WC-type zirconium monotelluride by PBEsol -> volume of the conventional unit cell (2 atoms) 46.66 Å³, volume per atom 23.33 Å³
PdGe₃P₄ (space group I-42m) by PBEsol -> volume of the conventional unit cell (16 atoms) 320.3 Å³